Calculated properties

Sr₃CaMnO₆ (R3̄c, #167), (112̄0) facet, outermost layer 2 Sr, subsurface 2 O, from the bulk band edges by r²SCAN+U → surface ionization energy 3.84 eV
In₃Sn (P4/mmm, #123) by r2SCAN meta-GGA → L* 95, a* coordinate in CIELAB color space 0.00, colour coordinate b* 0.00, colour coordinate C* (CIELAB) 1
La₃Pt₄Ge₂ (C2/m, #12) by DFT (PBEsol) → bulk modulus K 104 GPa
YRu₂Ga₂ (I4/mmm, #139) by r2SCAN meta-GGA → heat of formation -0.48 eV atom⁻¹
Ag₃Zn₂Ga₆ (R3̄m, #166) by r2SCAN meta-GGA → ε2 at 3 eV excluding the intraband (Drude) term 9.2, ε2 at 5 eV excluding the intraband (Drude) term 2.9
Mg₄MnTe₄Se (Cm, #8) by HSE06 hybrid DFT → volume 31.9 Å³/atom
Cs₂Rb₂KCuSb₂ (R3̄m, #166) by r²SCAN+rVV10 → energy separation between the two highest valence bands 0.00 eV
Au₃Cd (Pm3̄m, #221) by r²SCAN, harmonic → square root of the one-axis MSD of gold atoms at 298 K calculated with the r²SCAN functional 0.110 Å